First-principles data

Q: What does DFT-r2SCAN give for a-Si0.73Ca0.19Y0.08O1.77 (remark: a learned potential made the glass)?
A: The static relative permittivity is 6.499.